Computed values

## As4 In8 N3 Sb1 in P3m1, #156
PBEsol results
unit cell volume (Z = 1): 379.1 Å³

## Cr2 Ti1 in Fd-3m, #227
MACE-MPA-0 (machine-learned potential) results
unit cell volume: 325.1 Å³
number of atoms in the cell: 24

## Mo2 Nb1 Se8 W1 in Pmm2, #25
r2SCAN+D3(BJ) results
unit cell volume: 249.5 Å³
number of atoms in the cell: 12

## Ga1 O6 Y3 in R3, #146
SevenNet-0 (machine-learned potential) results
unit cell volume (hexagonal axes, 30 atoms): 406.8 Å³

## Be2 Bi1 Ge2 Sb3 in C2, #5
r2SCAN results
unit cell volume (16 atoms): 416.4 Å³

## Hf2 Li1 O6 Sb1 in I-42m, #121
PBEsol results
unit cell volume: 252.1 Å³
number of atoms in the cell: 20

## Au1 Li1 O2 in C2/m, #12
r2SCAN results
unit cell volume (8 atoms): 89.74 Å³

## Cr2 I3 S1 in Ima2, #46
r2SCAN+rVV10 results
unit cell volume: 671.3 Å³
number of formula units Z: 4

## Sc3AlTe6 in R3
r2SCAN results
unit cell volume (hexagonal axes, Z = 3): 891.3 Å³

## Ag1 S8 Zr4 in R-3m, #166
r2SCAN results
unit cell volume (hexagonal axes): 907.9 Å³
number of atoms in the cell: 39

## PtGeSe in Pca21
r2SCAN results
unit cell volume: 222.8 Å³
number of atoms in the cell: 12
volume per atom: 18.57 Å³

## Cl6 Mn2 Pb1 in P-31m, #162
HSE06 results
unit cell volume (9 atoms): 235.2 Å³